First-principles data

| Compound | Symmetry | System | Theory | Remark | Result |
|---|---|---|---|---|---|
| C14H16CdN10O8 | P-1 | - | r2SCAN+rVV10 | - | electron effective mass m* 4.20 m_e |
| HO8P2RbZn2 | P-1, No. 2 | C dopant on an O site, 2i site at (0.43, 0.7, 0.55) | r2SCAN with HSE06 band edges | - | E(−/2−) - E_VBM 4.76 eV; E_CBM - E(−/2−) 1.20 eV |
| cubic PtSn2 (110)/orthorhombic SrHfO3 (001) interface | - | - | r2SCAN+rVV10 with HSE06 band edges | this method failed a lab check: a barrier's change between two metals on one substrate | electron Schottky barrier 2.03 eV; hole Schottky barrier 3.71 eV |
| BiNi2S | P4/nmm, No. 129 | - | r2SCAN | - | V/N 17.2 Å3/atom |
| Cs2Pb(TeO3)2 | R-3m | - | r2SCAN | - | NN Te–O separation 1.87 Å; NN Pb–O separation 2.58 Å; NN Cs–O separation 3.12 Å |
| BrF2Na | P63/mmc, No. 194 | at 4 GPa | G0W0+BSE | - | lowest direct exciton binding energy 2.208 eV; n_BSE(589 nm) 1.569 |
| AcLaS4Tl2 | P2/m, No. 10 | - | r2SCAN+rVV10 | - | V/N 29.8 Å3/atom |
| Ag2BaSe3SiTe | Cm, No. 8 | - | r2SCAN+rVV10 | - | hole effective mass at 15° from the normal to the ab plane 0.32 m_e; hole effective mass along the b axis 0.38 m_e; effective mass of holes at 15° to the a-axis 0.66 m_e |